* Pd5SiBi [P4/mmm]: DFT-r2SCAN DOS at the Fermi level 0.38 per eV per atom